Calculated properties

TaV3Pd4 (Fmm2) was studied in r2SCAN, where its unit cell volume (32 atoms) equals 473.3 Å³ and its volume per atom equals 14.79 Å³.
Within r2SCAN, Th5N6F2 (R-3m) is found to have a unit cell volume (hexagonal axes, 39 atoms) of 638.4 Å³.
TiCuAl2 (Fm-3m) was studied in N12, where its unit cell volume (16 atoms) equals 233.7 Å³.
Within r2SCAN+rVV10, C2H8N10O2 (P21/c) is found to have a unit cell volume of 363.9 Å³ and a number of atoms in the cell of 44.